When Cu6La2P3 [P-62m, hexagonal] is calculated with r2SCAN meta-GGA, the unit-cell volume is 180.6 Å³ and the number of atoms in the cell is 11.
We ran r2SCAN meta-GGA on Cu2GeSiTi2 [P4/nmm, tetragonal] and found that its unit-cell volume (12 atoms) is 169.0 Å³.
We ran PBEsol+D3 on GeSiSnSr2 [Pm, monoclinic] and found that its unit-cell volume (Z = 1) is 130.8 Å³.
When PRu2Si [P4/mmm, tetragonal] is calculated with SCAN, the unit-cell volume is 49.57 Å³, the number of atoms in the cell is 4 and the volume per atom is 12.39 Å³.
When KRuF5 [C2/m] is calculated with r2SCAN meta-GGA, the unit-cell volume is 440.7 Å³ and the number of formula units Z is 4.
We ran PET-OMat-S (machine-learned potential) on rhombohedral Al4C3 and found that its unit-cell volume (hexagonal axes) is 244.8 Å³ and its number of formula units Z is 3.
When AuCoO2 [R-3m] is calculated with DFT (PBEsol), the unit-cell volume (hexagonal axes) is 129.2 Å³ and the number of atoms in the cell is 12.
We ran MACE-MPA-0 (machine-learned potential) on antiperovskite Co3InN and found that its unit-cell volume is 56.50 Å³ and its number of formula units Z is 1.
When C2Ge6Si7Sn [R3m, rhombohedral] is calculated with DFT (PBEsol), the unit-cell volume (hexagonal axes, 48 atoms) is 916.4 Å³ and the volume per atom is 19.09 Å³.
When AgAlW2O8 [P2/c] is calculated with r2SCAN meta-GGA, the unit-cell volume is 276.6 Å³, the number of atoms in the cell is 24 and the volume per atom is 11.52 Å³.
We ran HSE06+D3 on Ti2AlC MAX phase [P63/mmc] and found that its unit-cell volume is 104.8 Å³ and its number of formula units Z is 2.
We ran HSE06+D3 on BrClGa2Te2 [Cm, monoclinic] and found that its unit-cell volume is 406.3 Å³ and its number of formula units Z is 2.
We ran DFT (PBEsol) on CoCuFe4Pd2 [P4/mmm, tetragonal] and found that its unit-cell volume is 97.31 Å³ and its number of formula units Z is 1.
When EuHgPb [P6_3mc, hexagonal] is calculated with PET-OMat-S (machine-learned potential), the unit-cell volume is 181.4 Å³ and the number of atoms in the cell is 6.
We ran r²SCAN+U on Sr4La2Fe2Ga2O13 [Cmmm] and found that its unit-cell volume (Z = 2) is 616.4 Å³.
When Co3Fe2Ru [P4/mmm, tetragonal] is calculated with PET-OMat-S (machine-learned potential), the unit-cell volume (6 atoms) is 70.66 Å³.
We ran r²SCAN+U on AlCu2FeO4 [R-3m, rhombohedral] and found that its unit-cell volume (hexagonal axes, Z = 3) is 255.8 Å³.
We ran DFT (PBEsol) on RuSe2 [Pnnm] and found that its unit-cell volume is 107.6 Å³ and its number of formula units Z is 2.
When Br3CsIn [Imm2, orthorhombic] is calculated with MS0, the unit-cell volume (Z = 4) is 918.8 Å³.
We ran MACE-MPA-0 (machine-learned potential) on As2Cs5Cu [R-3m, rhombohedral] and found that its unit-cell volume (hexagonal axes) is 963.1 Å³ and its number of atoms in the cell is 24.
We ran r2SCAN meta-GGA on BeSO4 [Pc] and found that its unit-cell volume (12 atoms) is 137.5 Å³.
We ran PET-OMAD-S (machine-learned potential) on Cu3S4Sb [P-43m, cubic] and found that its unit-cell volume (8 atoms) is 151.7 Å³ and its volume per atom is 18.97 Å³.
When Ca2Sc3S6 [C2/m] is calculated with MACE-MPA-0 (machine-learned potential), the unit-cell volume is 477.2 Å³ and the number of formula units Z is 2.
When AgBiO2 [P21/m] is calculated with r²SCAN+rVV10, the unit-cell volume is 139.0 Å³, the number of formula units Z is 2 and the volume per atom is 17.37 Å³.
When S8Sb2Se3Ti4 [P-1, triclinic] is calculated with r²SCAN+rVV10, the unit-cell volume is 812.6 Å³, the number of atoms in the cell is 34 and the volume per atom is 23.90 Å³.
We ran DFT (PBEsol) on IrTa7 [Pm-3, cubic] and found that its unit-cell volume is 138.6 Å³ and its number of formula units Z is 1.
When Al4Cu3La2Mg [P-4m2, tetragonal] is calculated with HSE06 hybrid DFT, the unit-cell volume is 201.2 Å³, the number of formula units Z is 1 and the volume per atom is 20.12 Å³.
We ran r²SCAN+rVV10 on C26H24Cl6Ga2P2 [P-1, triclinic] and found that its unit-cell volume is 737.4 Å³, its number of formula units Z is 1 and its volume per atom is 12.29 Å³.
We ran r²SCAN+rVV10 on CrSe2 [P-3m1, trigonal] and found that its unit-cell volume is 60.78 Å³, its number of formula units Z is 1 and its volume per atom is 20.26 Å³.
We ran r²SCANh on AcN3O [P4/nmm, tetragonal] and found that its unit-cell volume (10 atoms) is 155.4 Å³.
We ran PET-OMAD-S+D3(BJ) (machine-learned potential) on Al4GaP4Sb [C2, monoclinic] and found that its unit-cell volume is 425.7 Å³ and its number of formula units Z is 2.
When glaserite-type K3O8TmV2 is calculated with r2SCAN meta-GGA, the unit-cell volume is 223.4 Å³ and the number of atoms in the cell is 14.